formula; symmetry; theory; result
TaFe4Sn; F-43m; DFT-r2SCAN; "number of electrons in occupied 5p states per Sn atom 3.2; mean energy of the filled tin 5p states measured from the Fermi level -4.09 eV"
CaNpP2; R-3m; DFT-r2SCAN; "number of electrons in occupied 6d states per Np atom 2.5; number of electrons in occupied 5f states per Np atom 4.0; mean energy of the filled neptunium 5f states measured from the Fermi level -0.66 eV; number of electrons in occupied 3p states per P atom 4.0; mean energy of the filled phosphorus 3p states measured from the Fermi level -1.70 eV"
Ba2LaRuO6; R-3; DFT-r2SCAN; "number of electrons in occupied 4d states per Ru atom 5.5; mean energy of the filled ruthenium 4d states measured from the valence band edge -4.03 eV; number of electrons in occupied 2p states per O atom 5.0; mean energy of the filled oxygen 2p states measured from the valence band edge -2.33 eV"
BaMn2(PO4)2; R-3; r2SCAN+U; "number of electrons in occupied 5p states per Ba atom 6.0; mean energy of the filled barium 5p states measured from the valence band edge -11.06 eV; number of electrons in occupied 3d states per Mn atom 5.2; mean energy of the filled manganese 3d states measured from the valence band edge -2.18 eV; number of electrons in occupied 3p states per P atom 1.1; mean energy of the filled phosphorus 3p states measured from the valence band edge -5.82 eV"